compound, symmetry, method, S_vib(50 K) [J/(mol K)], S_vib(100 K) [J/(mol K)], S_vib(200 K) [J/(mol K)], S_vib(298 K) [J/(mol K)], S_vib(600 K) [J/(mol K)], S_vib(1000 K) [J/(mol K)]
CsBr₃, "Pnma, #62", r²SCAN+rVV10, 57.2, 110.4, 174.0, 212.8, 282.0, 332.8
Mg₄CuO₅, "C2/m, #12", DFT (r2SCAN), 3, 21, 88, 154, 304, 426
WUB₄, "Cmmm, #65", DFT (r2SCAN), 5.4, 24.0, 61.2, 96.0, 179.4, 250.2
HfMgBi₂O₆, "P2₁/c, #14", DFT (r2SCAN), 28, 78, 173, 249, 406, 529
SnZrRu₂, "Fm3̄m, #225", DFT (r2SCAN), 6.8, 34.4, 86.4, 122.8, 190.0, 240.8
filled skutterudite Ru₄LaAs₁₂, "Im3̄, #204", DFT (r2SCAN), 37, 150, 366, 517, 802, 1017
Al₅Lu₃O₁₂ garnet, -, DFT (r2SCAN), 16, 64, 186, 308, 590, 828
rhombohedral perovskite GaLaO₃, -, DFT (r2SCAN), 7.5, 28.5, 73.0, 110.0, 187.0, 248.5